Computed values

With SevenNet-l3i5+D3(BJ) (machine-learned potential), we obtain for scheelite hafnium germanate a conventional cell volume (24 atoms) of 249.8 Å³ and a volume per atom of 10.41 Å³.

Calculations on ZnO (Cmmm) with r2SCAN yield a unit cell volume of 854.2 Å³ and a number of atoms in the cell of 76.

With r2SCAN+rVV10, we obtain for Li3Zr2TiRh3Sn2Ge (I-4m2) a volume of the conventional unit cell (24 atoms) of 373.4 Å³.

Calculations on TaRb₂CsTe₄ (I4̄2m, no. 121) with r2SCAN yield a cell volume of 728.1 Å³ and a number of atoms in the cell of 16.

Calculations on TiOCl (titanium(III) oxide chloride) (Pmmn, no. 59) with MS2 yield a unit-cell volume (6 atoms) of 108.7 Å³ and a volume per atom of 18.12 Å³.

Calculations on Ag₂Ni₃Y (P6/mmm, no. 191) with LDA yield a unit cell volume of 90.06 Å³, a number of atoms in the cell of 6 and a volume per atom of 15.01 Å³.

With rev-vdW-DF2, we obtain for TiMoTe4 (P-6m2) a volume of the conventional unit cell of 156.4 Å³ and a number of formula units Z of 1.

Calculations on SnSiC₂ (P4̄m2, no. 115) with PET-OMat-S (machine-learned potential) yield a unit-cell volume of 52.70 Å³ and a number of atoms in the cell of 4.

With PBEsol, we obtain for RuPrNaH₆ (P4/nmm, no. 129) a volume of the conventional unit cell (Z = 2) of 190.9 Å³.

Calculations on CoNb₂ (I4/mmm, no. 139) with PET-OMat-S (machine-learned potential) yield a conventional cell volume of 94.22 Å³, a number of formula units Z of 2 and a volume per atom of 15.70 Å³.

Calculations on Ti3Sn2B4 (P-6m2) with PBE yield a unit cell volume (Z = 1) of 115.9 Å³ and a volume per atom of 12.88 Å³.

With r2SCAN, we obtain for InHfAg₂ (Fm3̄m, no. 225) a unit-cell volume of 303.8 Å³ and a number of formula units Z of 4.